DFT results

rhombohedral Sr-La-Rh compound Sr2LaRh (11-20) surface (No. 160), film thickness 4.1 Å by N12 (remark: doubtful: the cells may differ in a second way, such as a distortion that only some of them made, so their differences needn't come from the stated change) → WF 2.09 eV
CaRhSi (P4/nmm), (100) surface, 14.3 Å film by r2SCAN meta-GGA → WF 3.45 eV
monoclinic Ba3Zn2As4 (barium zinc arsenide) (No. 12), (001)-oriented surface, terminated by Ba over As by r2SCAN+rVV10 → WF 3.10 eV
rhombohedral Ca-Zn-Sn compound Ca4Zn3Sn (10-10) surface (No. 166), film thickness 7.5 Å by HISS → WF 3.04 eV
orthorhombic La3Ni3Si7 (lanthanum nickel silicide) (No. 38), (001)-oriented surface, terminated by half a layer of La over Si and 2 Si by r2SCAN meta-GGA → WF 2.72 eV
tetragonal Mg-Rh-Au compound Mg5Rh4Au (001) surface (No. 123), terminated by half a layer of Au over Mg by r2SCAN meta-GGA → WF 4.16 eV
monoclinic Ho2Mo2C3 (holmium molybdenum carbide) (No. 12), (10-1)-oriented surface by r2SCAN meta-GGA → WF 4.24 eV
orthorhombic W-Ru compound WRu3 (001) surface (No. 25), terminated by Ru over W by r2SCAN meta-GGA → WF 4.78 eV
β-MoB (Cmcm), (111) surface by r2SCAN+rVV10 → WF 4.83 eV
monoclinic Y2Hf2N3 (yttrium hafnium nitride) (No. 12), (100)-oriented surface, terminated by half a layer of Y over Hf by r2SCAN meta-GGA → WF 3.93 eV
tetragonal Hf4ZrC4 (hafnium zirconium carbide) (No. 87), (001)-oriented surface by r2SCAN meta-GGA → WF 3.52 eV
RhHg2 (P4/mmm), (111) surface by r2SCAN+rVV10 → WF 4.51 eV
cubic Mg-Rh-Ga compound MgRh2Ga (331) surface (No. 225) by r2SCAN meta-GGA → WF 4.20 eV
Hf4Zr5N10 (P63/mmc), (0001) surface by r2SCAN meta-GGA → WF 5.56 eV
tetragonal Pt5SnSi (platinum tin silicide) (No. 123), (100)-oriented surface, terminated by half a layer of Pt2Sn over Pt3Si by r2SCAN meta-GGA → WF 4.70 eV
monoclinic S2 Sc3 Se2 (110) surface (No. 12), film thickness 7.0 Å by DFT (PBEsol) → WF 4.11 eV